DFT results

1. O₇SnSrTa₂ in I4̄m2, tetragonal, p-type carriers: HSE06 + spin-orbit coupling Seebeck coefficient at 600 K (doping 1e+18 per cm³) 600 μV/K, Seebeck coefficient at 600 K (doping 1e+19 per cm³) 401 μV/K, Seebeck coefficient at 600 K (doping 1e+20 per cm³) 204 μV/K, Seebeck coefficient at 600 K (doping 1e+21 per cm³) 40 μV/K
2. BrCl₃Cs₂Pd in Amm2, orthorhombic: r²SCAN+rVV10 shifted to the HSE06 gap refractive index at 589 nm (along a) 1.62, refractive index at 589 nm (along b) 1.79, refractive index at 589 nm (along c) 1.84
3. TlPaGeO5 in C2/c: r²SCAN energy above hull 25 meV/atom, cohesive energy 5.83 eV/atom, density 7.25 g/cm³, formation energy with spin-orbit coupling -2.499 eV/atom
4. DyKS₂ in R3̄m, rhombohedral, Zr incorporated on the Dy sublattice: r²SCAN+rVV10 with HSE06 band edges (remark: further charges may be stable) zero phonon line (hole capture at charge 0) 2.43 eV, relaxation energy (hole capture at charge 0) 0.42 eV, mean phonon energy (hole capture at charge 0) 33 meV, lower bound on the Huang Rhys factor (hole capture at charge 0) 12.8, classical barrier to nonradiative capture (hole capture at charge 0) 2.38 eV, emission peak if radiative (hole capture at charge 0) 2.01 eV
5. B₂Br₈CsK in P3̄, trigonal: r²SCAN+rVV10 nearest neighbours (B–Br) 2.01 Å, nearest neighbours (K–Br) 3.28 Å, nearest neighbours (Cs–Br) 3.80 Å
6. Ca₂S₅Sb₂ in P2₁/c, monoclinic, interstitial S, at the defect's most favorable μ limit: r²SCAN+rVV10 with HSE06 band edges (remark: further charges may be stable) formation energy with Fermi level at valence band top (charge +2) 0.12 eV, formation energy with Fermi level at valence band top (charge +1) 0.68 eV, formation energy with Fermi level at valence band top (charge -2) 3.18 eV
7. RbNaPdF6 in P312: r²SCAN + spin-orbit coupling valence split off energy 0.21 eV, valence spin splitting 6 meV, conduction spin splitting 6 meV
8. C₇Hf₄Nb₂Ti in Imm2, orthorhombic: r²SCAN lattice constant a 3.218 Å, lattice constant b 4.556 Å, lattice constant c 22.54 Å